| compound | symmetry | theory | result |
|---|---|---|---|
| caesium hexafluoroantimonate (CsSbF6) | R-3m | DFT (r2SCAN) | energy of formation -2.80 eV per atom |
| RbK2Cu2Cl6 | C2/m | hybrid DFT (HSE06) | computed gap of one spin 5.34 eV |